With N12, we obtain for NaHSe (P4mm) a conduction-band effective mass of 0.37 m₀.

With r²SCAN with HSE06 band edges, we obtain for a Li self-interstitial (Li_i) in trilithium niobate (Li3NbO4) (P2/c) (remark: further charges may be stable) a 0–0 transition energy for hole capture starting from charge state 0 of 4.37 eV, a d_FC (hole capture, initial charge state 0) of 1.26 eV, an average vibrational quantum for hole capture by a center of charge 0 of 66 meV, a lower bound on the electron–phonon coupling strength (Huang–Rhys S) for hole capture at defect charge 0 of 19.1, a classical hole capture barrier from the configuration coordinate diagram (initial charge 0) of 1.92 eV and a luminescence band maximum for radiative capture of a hole by the defect with charge 0 of 3.11 eV.

With HSE06, we obtain for HoMoB4 (Pbam) (remark: 4f levels left out) a calculated band-gap energy of 0.51 eV.

Calculations on Bi2Se2S (Immm) with r²SCAN+rVV10 yield a shear modulus G of 19.8 GPa, a modulus of elasticity of 50.0 GPa, a negative ratio of transverse to axial strain of 0.26, a theoretical density of 6.95 g/cc, a K of 30.3 GPa and an A^U of 4.1.

With r²SCAN, we obtain for Ba6Y3Cu9O20 (P-1) a mean atoms-in-molecules (AIM) charge on Ba of 1.55 e, a mean atoms-in-molecules (AIM) charge on Y of 2.24 e, a mean atoms-in-molecules (AIM) charge on Cu of 1.03 e and a mean atoms-in-molecules (AIM) charge on O of -1.27 e.

With HSE06+BSE, we obtain for zircon-type LuVO4 (I41/amd) (+1% uniaxial strain along [110]) (remark: doubtful) an E_b^exc of the direct-exciton ground state of 1.062 eV and a real part of the complex refractive index at 589 nm with excitonic effects of 2.197.

Calculations on STAS (Sr3Al3TaSi2O14) with r²SCAN yield an average on-site force constant of Sr of 112 N/m, an average on-site force constant of Al of 422 N/m, an average on-site force constant of Ta of 534 N/m, an average on-site force constant of Si of 757 N/m and an average on-site force constant of O of 288 N/m.

Calculations on BaIn6Sn (P4/mmm) with r²SCAN yield a cell volume per atom of 30.3 A^3/atom.

Calculations on RhPt5Cu2 (Pbam) with r²SCAN yield a partial DOS of Rh 4d states at E_F per eV and Rh atom of 1.18, a partial DOS of Pt 5d states at E_F per eV and Pt atom of 0.62 and a partial DOS of Cu 3d states at E_F per eV and Cu atom of 0.24.

With HSE06, we obtain for a vacancy–vacancy defect pair (V_O–V_O) in o-hafnium dioxide (Pca2_1) a metastable (−/2−) double acceptor level above the valence band of 5.18 eV, a metastable (−/2−) double acceptor level below the conduction band of 0.91 eV, a metastable (2−/3−) triple acceptor level above the valence band of 5.51 eV, a metastable (2−/3−) triple acceptor level below the conduction band of 0.57 eV, a metastable (3−/4−) transition level above the valence band of 5.31 eV and a metastable (3−/4−) transition level below the conduction band of 0.77 eV.

Calculations on HfTi2Ni3PdAs4 (Pm) with r²SCAN yield a heat of formation of -0.76 eV/atom.

Calculations on SrAg2SiS4 (I222) with r²SCAN+rVV10 yield a shear modulus G of 21 GPa and a modulus of elasticity of 56 GPa.

With r²SCAN+rVV10, we obtain for LaRh(010) on a Cs2ZrCl6(110) substrate (remark: this method failed a lab check: work of separation) a work of interfacial separation of 0.38 J m-2.

Calculations on the (010) surface of NiCu4Al2 (Cm) (3.6 Å thick film) with PBEsol yield a calculated band-gap energy of 0.00 eV.

Calculations on the Ti2Ga/AlGaN2(0001) interface with r²SCAN yield an interfacial energy γ of -0.52 J m-2.

With r²SCAN, we obtain for Ba2PtGe (Amm2) a λ_dip (reflectance) of 630 nm and a reflectance at the dip of 34 %.